Calculated properties

| Crystal | Space group | Case | Method | Result | experiment |
|---|---|---|---|---|---|
| ordered BI₂Br | Pm, no. 6 | - | r²SCAN+rVV10 | mean Bader charge (B) 0.94 e; mean Bader charge (I) -0.18 e; mean Bader charge (Br) -0.59 e | - |
| GdFeO3-type lanthanum titanium trioxide | - | F-for-O substitution (5-fold site), F doping level: 4.17% | r²SCAN | density of states within about 0.4 eV of the Fermi level 0.498 states/eV per atom | - |
| GaAu₅Sc₆ | Cmmm, no. 65 | - | r²SCAN | states at the Fermi level per eV per atom of its element (Sc 3d) 0.74; states at the Fermi level per eV per atom of its element (Au 5d) 0.088; states at the Fermi level per eV per atom of its element (Ga 4s) 0.026; states at the Fermi level per eV per atom of its element (Ga 4p) 0.33 | - |
| rutile germanium dioxide | P4₂/mnm, no. 136 | - | HSE06 | theoretical least direct gap 3.66 eV | optical gap = 5.35 eV (rutile, direct-allowed transition) |